Computed values

Q: What does r2SCAN shifted to the HSE06 gap give for Y2SeF4 (R-3m, rhombohedral)?
A: The zero-frequency electronic refractive index is 2.04, the high-frequency dielectric constant ε∞ is 4.14, the real refractive index (589 nm) is 2.10, the static electronic birefringence is 0.005, the Δn at 589 nm is 0.001 and the νd is 23.

Q: What does r2SCAN+rVV10 give for AgCdCl6 (P-1, triclinic)?
A: The electron effective mass is 35.00 m_0.

Task: estimate the r²SCAN result for Li2SrOs2O7 (I4/mmm, tetragonal).
Answer: principal component of the electric field gradient at the lithium site 0.25 ×10²¹ V/m², (Vxx − Vyy)/Vzz at the Li site 0.01, Li NQCC (absolute value) 0.239 MHz, highest nuclear quadrupole resonance frequency of lithium 0.119 MHz, principal component of the electric field gradient at the strontium site 0.49 ×10²¹ V/m² and (Vxx − Vyy)/Vzz at the Sr site 0.11

Q: What does r²SCAN give for PdSnF6 (R-3)?
A: The elastic modulus c15 is -8.1 GPa.

Task: estimate the r²SCAN result for La2Ag (I4/mmm).
Answer: principal component of the electric field gradient at the lanthanum site 2.19 ×10²¹ V/m², (Vxx − Vyy)/Vzz at the La site 0.00, La NQCC (absolute value) 10.9 MHz, highest nuclear quadrupole resonance frequency of lanthanum 2.34 MHz, principal component of the electric field gradient at the silver site -3.98 ×10²¹ V/m² and (Vxx − Vyy)/Vzz at the Ag site 0.00

Task: estimate the r²SCAN result for HoB2 (P6/mmm).
Answer: minimum B–B interatomic distance 1.89 angstrom and dNN(Ho–B) 2.69 angstrom

Task: estimate the r²SCAN result for Ag2Au7Ge2 (Immm).
Answer: average Bader charge of Ag 0.27 e, average Bader charge of Au -0.23 e and average Bader charge of Ge 0.54 e

Q: What does r2SCAN+U give for NaTlUF6 (P-31c, trigonal)?
A: The n(U 5f) per atom summed over filled states is 2.7, the uranium 5f band centre (filled states only, valence band top at zero) is -1.33 eV, the n(F 2p) per atom summed over filled states is 5.5 and the fluorine 2p band centre (filled states only, valence band top at zero) is -4.99 eV.

Task: estimate the M08-HX result for InGa2AlP4 (R3m, rhombohedral) (on the lattice of InGa2AlAs4).
Answer: computed electronic band gap 3.8 eV

Task: estimate the r2SCAN+U+rVV10 result for Rb3NaMn2Br9 (P-3m1).
Answer: Mn magnetic moment 4.30 μB

Task: estimate the r²SCAN result for YPd4In (F-43m, cubic).
Answer: bare conduction-electron plasma energy Ep 3.59 eV, ħω of the lowest plasmon 9.24 eV, −Re(ε)/Im(ε) at a wavelength of 633 nm 0.14, solar absorptance of an opaque sample 38 %, visible transmittance T_vis at a film thickness of 10 nm 23 % and ⟨ε2^inter⟩ (800–2500 nm) 50

Q: What does r²SCAN give for SrAg(CO3)2 (C2/c, monoclinic)?
A: The magnetic moment per atom is 0.0 μB per atom.

Task: estimate the r²SCAN result for CdZn3O4 (Pmn21, orthorhombic).
Answer: εs 10

Q: What does r2SCAN+rVV10 give for CsCuO (Cmcm)?
A: The mean phonon frequency ⟨ω⟩ for Cs atoms is 59 1/cm, the mean phonon frequency ⟨ω⟩ for Cu atoms is 179 1/cm and the mean phonon frequency ⟨ω⟩ for O atoms is 395 1/cm.

Q: What does HSE06 give for GeSi5C6 (P-4m2) (on the lattice of SnSi5C6)?
A: The computed electronic band gap is 2.2 eV.

Q: What does r2SCAN+rVV10 give for K2AgGeBr6 (P21/c, monoclinic)?
A: The E_form is -1.1 eV per atom.

Q: What does r2SCAN+U give for TlNiRu2O8 (C2/m, monoclinic)?
A: The bulk resistivity times mean free path along the axis where the product is largest is 187 ×10⁻¹⁶ Ω m² and the transport spin polarization Pt is 100 %.

Task: estimate the r2SCAN+rVV10 result for the I-42d CuGaSe2 (110)/I-42d ZnSnP2 (110) interface.
Answer: work of separation per unit area 1.55 J m-2, shortest nearest-neighbor distance across the interface 2.21 angstrom and interface dipole potential 0.0344 eV

Q: What does r2SCAN+rVV10 give for C14H19N (P-1, triclinic)?
A: The Bader volume averaged over C sites is 8.9 Å³, the Bader volume averaged over H sites is 6.4 Å³ and the Bader volume averaged over N sites is 12.3 Å³.

Q: What does r²SCAN give for Ti2Sn2TeS3Se4 (P1)?
A: The maximum zone-centre phonon frequency ω_max of the modelled cell is 432.3 1/cm and the ΔH_mix relative to TiSnS2Se2 (C2) and TiSnTe2Se2 (C2) is 4.065 meV per atom.

Task: estimate the r²SCAN result for K2AgF5 (C2/c, monoclinic).
Answer: electron effective mass along [001] 0.28 m_0

Q: What does HSE06 give for the (110) ZrNb4Mn5 surface (P4/mmm, tetragonal) (6.5 Å film) (remark: doubtful)?
A: The work function is 4.2 eV.

Q: What does PBEsol give for Cu4P2O9 (Pnma, orthorhombic) (on the lattice of Ni4P2O9)?
A: The maximum site-projected spin moment is 0.560 μB.

Q: What does HSE12s give for the (101) surface of AgCu5Zn4 (P4/mmm) (8.6 Å film) (remark: doubtful: it includes the strain energy of another functional's geometry)?
A: The surface energy per unit area is 1.3 J m-2.